DFT results

Formula & Space group & System & Functional & Remark & Result \\
\hline
HgBa2TeO6 & C2/m & - & DFT-r2SCAN & - & mass density 7.55 g/cm^3; energy above the lowest-energy combination of other phases -12 meV atom⁻¹; cohesive energy E_c 4.32 eV per atom \\
Ti2NP & R3m & keeping the Ti2NAs lattice & DFT (LDA) & - & density of electronic states g(E) within roughly 0.2 eV on either side of the Fermi level 0.156 states/eV per atom; avg. Fermi velocity v_F 3.673 10⁵ m/s \\
RhSrBaH5 & Imm2 & [100] axis strained uniaxially by -2.4% & DFT-HSE06 & - & maximum first-shell bond length around rhodium 1.814 angstrom; mean transverse strain ε_trans 0.647 % \\
LaSbSiO6 & P312 & temperature: 300 & DFT-r2SCAN & - & κ_ph ∥ c (300 K, BTE, r2SCAN) 7.40 W/(m·K) \\
BiSrS2F & P4/nmm & V_F defect & DFT-HSE06 & By its imaginary polar vibration the perfect crystal would distort at 0 K, and these numbers are for the undistorted form & transition level ε(+/0) measured from the VBM 1.22 eV; transition level ε(+/0) measured down from the CBM 0.00 eV \\
Ba4Si23 & Pm-3n & single strontium impurity atom & DFT-r2SCAN & it replaces Ba & heat of solution ΔH_sol at the solubility limit -0.37 eV; volume change -4.5 Å³ per solute atom \\
WSSe/MoxW1−xS2 (x = 0.5) heterobilayer & - & - & r2SCAN+rVV10 with HSE06 band edges & - & barrier height for electrons going from Mo0.5W0.5S2 to WSSe 0.646 eV \\
tetrafluoromethane phase II & - & under biaxial strain of +1.5% in the (001) plane, other dimensions fixed & r2SCAN+rVV10 & - & computed VBM–CBM gap 10.43 eV \\